Simulation summary

In3Al2N2As3 (R3m) (-1.2% biaxial strain in the (0001) plane) was studied in r2SCAN, where its lattice constant a equals 3.826 Å, its lattice constant c equals 48.04 Å, its density equals 5.327 g/cm³, its mean distance to the nearest neighbour equals 2.248 Å, its shortest distance from In to its first shell of neighbours equals 2.158 Å and its longest distance from In to its first shell of neighbours equals 2.583 Å.

SnNiTh (P6_3mc) was studied in Boltzmann equation in r²SCAN, where its share of the lattice thermal conductivity that is tunnelling between modes at 300 K by the Boltzmann equation in r2SCAN equals 14.82 %, its ratio of the best direction's lattice thermal conductivity to the worst's at 300 K by the Boltzmann equation in r2SCAN equals 1.08, its lattice thermal conductivity in its worst direction at 300 K by the Boltzmann equation in r2SCAN equals 2.24 W/(m K), its mean width of the phonons, as a share of their frequency, at 300 K by the Boltzmann equation in r2SCAN equals 1.38 % and its mean lattice thermal conductivity in r2SCAN at 300 K equals 2.35 W/(m K).

CaMn2P4O14 (P1) was studied in r²SCAN+U, where its electrons per atom (filled shells, Mn 3d) equals 4.9, its band centre from the valence band top (filled shells, Mn 3d) equals -3.47 eV, its electrons per atom (filled shells, P 3p) equals 1.1, its band centre from the valence band top (filled shells, P 3p) equals -5.55 eV, its electrons per atom (filled shells, O 2p) equals 5.0 and its band centre from the valence band top (filled shells, O 2p) equals -3.25 eV.

Within PBEsol, ZnMnSr2O2SeS (P3m1) (superlattice with a 2 + 2 repeat) is found to have a largest spin moment on one atom of 4.198 μB and a median energy of the optical transitions of 5.928 eV.

Within r²SCAN+rVV10, TaFr2At6 (I4/mmm) is found to have a nearest neighbours (Ta–At) of 2.87 Å and a nearest neighbours (Fr–At) of 4.15 Å.

Within HSE06, MgCa2N2 (C2/m) (+1% biaxial strain in (001), no Poisson relaxation) (remark: without LO-TO splitting) is found to have a top optical phonon of 570 cm-1.

TlSb3F18 (P-3) was studied in r²SCAN+rVV10 shifted to the HSE06 gap, where its refractive index at 589 nm (across c) equals 1.50 and its refractive index at 589 nm (along c) equals 1.51.

BiNiPd6 (P4/mmm) (uniaxially strained by -2% along [001]) was studied in PBEsol+DMFT, where its largest lasting moment of a d shell in the paramagnet equals 0.792 μB and its largest instantaneous moment of a d shell equals 1.048 μB.

Rb6Zn4Sn5S17 (I-4m2) was studied in r²SCAN+rVV10, where its field gradient Vzz (Zn) equals 1.58 ×10²¹ V/m², its field gradient's asymmetry (Zn) equals 0.43, its quadrupole coupling size (Zn) equals 4.65 MHz and its highest NQR line (Zn) equals 1.35 MHz.

Eu3Sn2Se2Te3 (C2/m) (on the lattice of Cd3Sn2Se2Te3) was studied in r2SCAN, where its density of states within about 0.2 eV of the Fermi level equals 0.885 states/eV per atom, its spin polarisation near the Fermi level equals 99.48 % and its largest spin moment on one atom equals 6.525 μB.

Within r2SCAN, AlB2 (P6/mmm) (uniaxially strained by -1% along [0001]) is found to have a mean transverse strain of -0.045 %.

Within r2SCAN, Ga3Rh2Y3 (Cmcm) is found to have a mean Bader charge (Y) of 1.64 e, a mean Bader charge (Rh) of -1.44 e and a mean Bader charge (Ga) of -0.68 e.

Within r²SCAN with HSE06 band edges, the a-HfO2/crystalline AgRh interface (remark: a learned potential made the glass; doubtful) is found to have a hole barrier of 3.113 eV.

ZnSe2O5 (C2/c) was studied in r²SCAN with spin–orbit coupling, where its valence spin splitting equals 0.00 meV, its valence spin splitting coefficient α equals 0.00 eV Å, its conduction spin splitting equals 0.00 meV and its conduction spin splitting coefficient α equals 0.00 eV Å.

ZnMnTiP3O12 (Cc) was studied in HSE06, where its calculated least direct gap equals 2.83 eV.

Within r²SCAN+rVV10, C14H11ClN2OS (P-1) is found to have an electrons per atom (filled shells, C 2p) of 2.7, a band centre from the valence band top (filled shells, C 2p) of -5.19 eV, an electrons per atom (filled shells, H 1s) of 0.7, a band centre from the valence band top (filled shells, H 1s) of -6.43 eV, an electrons per atom (filled shells, O 2p) of 4.6 and a band centre from the valence band top (filled shells, O 2p) of -3.99 eV.

SnPtHf (F-43m) was studied in RPBE, where its calculated band gap equals 0.87 eV.

Within MACE-MPA-0 (machine-learned potential), CdCu2Sr2O2Se2 (I4/mmm) is found to have a volume of 18.6 Å³/atom.

MgZn2Ti3O8 (C2/m) was studied in r²SCAN+U (remark: without LO-TO splitting), where its top optical phonon equals 671 cm-1.

GaPt7Ca2Si3 (I-4m2) was studied in r2SCAN (remark: metallic, and in good metals electrons carry most of the heat), where its bulk over shear modulus equals 2.85, its longitudinal sound speed equals 4.37 km/s, its transverse sound speed equals 2.14 km/s, its mean sound speed equals 2.40 km/s, its Debye temperature equals 277 K and its minimum lattice thermal conductivity equals 0.72 W/(m K).

Y4GaSnN (Cmcm) was studied in r2SCAN, where its energy of formation equals -1.06 eV/atom.

GaZn2HgBa (Imm2) (at 2 GPa) was studied in r2SCAN, where its density of states within about 0.2 eV of the Fermi level equals 0.508 states/eV per atom.

A random alloy of Zn0.625Mg0.375GeAs2 (I-42d) was studied in HSE06, where its calculated band gap with spin-orbit coupling equals 1.10 eV and its calculated gap bowing equals 0.22 eV.

Within r²SCAN+rVV10, C16H16N2O4Se (C2/c) is found to have a hole mass (along c) of 2.4 m_e.